Task: estimate the r²SCAN result for hexagonal Au5K (space group P6/mmm).
Answer: unit-cell volume (Z = 1) 128.3 Å³ and volume per atom 21.39 Å³

Q: What does DFT-LDA give for BeS (space group P42/mnm)?
A: The unit cell volume is 116.1 Å³ and the number of atoms in the cell is 8.

Q: What does MACE-MPA-0 (machine-learned potential) give for rhombohedral VCrLa2O6 (space group R-3) (remark: not the ground state)?
A: The unit cell volume (hexagonal axes) is 370.5 Å³ and the number of formula units Z is 3.

Task: estimate the r²SCAN+U result for rhombohedral FeSbF6 (space group R-3).
Answer: conventional cell volume (hexagonal axes, Z = 3) 356.6 Å³

Task: estimate the r²SCAN result for Ti4AlN2 (space group Cmcm).
Answer: volume of the conventional unit cell 350.3 Å³ and number of formula units Z 4

Task: estimate the r²SCAN result for Cd2SnGeP4 (space group I-4).
Answer: conventional cell volume 383.6 Å³ and number of formula units Z 2

Task: estimate the r²SCAN result for orthorhombic Al7Mn5Hf (space group Imm2).
Answer: volume of the unit cell (26 atoms) 381.2 Å³

Task: estimate the MACE-MPA-0 (machine-learned potential) result for tetragonal Cu2AlCo (space group P4mm).
Answer: conventional cell volume 47.72 Å³, number of atoms in the cell 4 and volume per atom 11.93 Å³

Task: estimate the BLYP result for osbornite (TiN).
Answer: cell volume V 79.87 Å³ and number of atoms in the cell 8

Task: estimate the r²SCAN+D3(BJ) result for trigonal Ti3S5O (space group P31m).
Answer: cell volume 166.1 Å³ and number of formula units Z 1

Q: What does HSE give for rhombohedral AlGa4N2As3 (space group R3m)?
A: The unit-cell volume (hexagonal axes) is 532.5 Å³ and the number of formula units Z is 3.

Q: What does rev-vdW-DF2 give for rhombohedral NbS2H (space group R3m)?
A: The unit cell volume (hexagonal axes) is 180.1 Å³ and the number of formula units Z is 3.